First-principles data

1. GdOs3O9 (P21/m): r²SCAN magnetic moment per atom 0.0 Bohr magnetons per atom
2. NiTc2O8 (P-3): r²SCANh (remark: the magnetic order is undecided) magnetic moment per atom 0.2 Bohr magnetons per atom